## ordered Sr0.75Ca0.25O (No. 221)
r2SCAN+rVV10, harmonic results
r2SCAN first phonon gap ω_top/ω_bottom (no gap = 1): 1
phonon zero-point energy computed with the r2SCAN functional: 43.8 meV/atom
harmonic vibrational entropy at 298 K from r2SCAN: 52.4 J/(mol K)